formula  space group  method  result
ZnIrLaCa  Amm2, No. 38  HSEsol+SOC  cell volume V 193.1 Å³; number of atoms in the cell 8
CsNaSe  P4/nmm, No. 129  WC  cell volume V 214.6 Å³; number of formula units Z 2
Cu6TaTi  Pmm2, No. 25  GGA-PBEsol  cell volume V (8 atoms) 102.0 Å³
Si2GeC  P-4m2  GFN1-xTB (tight binding)  cell volume V (4 atoms) 65.23 Å³
Ti6PdPb17O36  Cm, No. 8  r²SCAN+rVV10  cell volume V 1813 Å³; number of atoms in the cell 120
TaNi2  Fd-3m  GGA-PBEsol  cell volume V (Z = 8) 299.5 Å³; volume per atom 12.48 Å³
Hf6CsO2N7  C2/m, No. 12  r²SCAN+rVV10  cell volume V (Z = 2) 539.5 Å³
ordered Cd0.2Zn0.8Se0.2S0.6Te0.2  C2, No. 5  SevenNet-l3i5 (machine-learned potential)  cell volume V 949.9 Å³; number of atoms in the cell 40; volume per atom 23.75 Å³
Ta3Cu  Pm-3n  LDA  cell volume V 126.8 Å³; number of formula units Z 2
Al4Ag  P-6m2, No. 187  PET-MAD-S 1.6 (machine-learned potential)  cell volume V (10 atoms) 162.7 Å³
NbZrTaO6  P3m1  MACE-MPA-0 (machine-learned potential)  cell volume V (9 atoms) 97.54 Å³
RuMoNbTi  F-43m, No. 216  AM05  cell volume V 243.8 Å³; number of formula units Z 4; volume per atom 15.23 Å³
Mg2LaInSi  I4mm  r²SCAN  cell volume V 240.0 Å³; number of atoms in the cell 10
Sn2HfGeO8  Cmmm, No. 65  r²SCAN+rVV10  cell volume V 274.0 Å³; number of formula units Z 2; volume per atom 11.41 Å³
Hg2Cd4SeSTe4  C2, No. 5  GGA-PBEsol  cell volume V 762.6 Å³; number of formula units Z 2; volume per atom 31.77 Å³
Sc3Gd2Rb5O10  Cmcm, No. 63  r²SCAN+rVV10  cell volume V (Z = 4) 1250 Å³; volume per atom 15.63 Å³
NbBiO4  Cm, No. 8  GGA-PBEsol  cell volume V (12 atoms) 182.4 Å³; volume per atom 15.20 Å³
SrAu4As4  I4/m  PET-MAD-S 1.6 (machine-learned potential)  cell volume V (18 atoms) 416.3 Å³
TaGe2  I4/mmm  OFR2  cell volume V 95.69 Å³; number of atoms in the cell 6
ordered Sr0.5Ca0.5F2  I41/amd, No. 141  HSE  cell volume V (24 atoms) 359.2 Å³; volume per atom 14.97 Å³
Rb2Ca3Si4Te4O24  R-3  r²SCAN+rVV10  cell volume V (hexagonal axes, 111 atoms) 1481 Å³
Ti4CsGe4Te4  Cmmm, No. 65  r²SCAN  cell volume V 675.2 Å³; number of atoms in the cell 26
Li14Si3O13  C2/c, No. 15  r²SCAN  cell volume V 1108 Å³; number of atoms in the cell 120; volume per atom 9.230 Å³
W7N  Amm2, No. 38  r²SCAN  cell volume V (Z = 2) 232.2 Å³; volume per atom 14.51 Å³